Computed values

Q: What does r2SCAN + SOC give for C8H16N2O6Zn [#14]?
A: The VB spin splitting is 0.00 meV, the valence-band spin-splitting constant is 0.00 eV Å, the spin splitting of the conduction band is 0.00 meV and the CB spin-splitting coefficient α is 0.00 eV Å.

Q: What does r2SCAN + SOC give for formic acid (CH2O2) [#33]?
A: The VB spin splitting is 7 meV and the spin splitting of the conduction band is 0.00 meV.

Q: What does r2SCAN + SOC give for Li5InO4 [#10]?
A: The VB spin splitting is 0.00 meV, the valence-band spin-splitting constant is 0.00 eV Å, the spin splitting of the conduction band is 0.00 meV and the CB spin-splitting coefficient α is 0.00 eV Å.

Q: What does r2SCAN + SOC give for Na2TiS3 [#12]?
A: The VB spin splitting is 0.00 meV, the valence-band spin-splitting constant is 0.00 eV Å, the spin splitting of the conduction band is 0.00 meV and the CB spin-splitting coefficient α is 0.00 eV Å.

Q: What does r2SCAN + SOC give for Rb2CaThTe4 [#10]?
A: The VB spin splitting is 0.00 meV, the valence-band spin-splitting constant is 0.00 eV Å, the spin splitting of the conduction band is 0.00 meV and the CB spin-splitting coefficient α is 0.00 eV Å.

Task: estimate the r2SCAN + SOC result for Sb2SeSI2 [#6].
Answer: VB spin splitting 53 meV, valence-band spin-splitting constant 0.43 eV Å and spin splitting of the conduction band 14 meV

Q: What does r2SCAN + SOC give for rubidium polyphosphate [#14]?
A: The VB spin splitting is 0.00 meV, the valence-band spin-splitting constant is 0.00 eV Å, the spin splitting of the conduction band is 0.00 meV and the CB spin-splitting coefficient α is 0.00 eV Å.

Q: What does r2SCAN + SOC give for Li5V2N5 [#12]?
A: The VB spin splitting is 0.00 meV, the valence-band spin-splitting constant is 0.00 eV Å, the spin splitting of the conduction band is 0.00 meV and the CB spin-splitting coefficient α is 0.00 eV Å.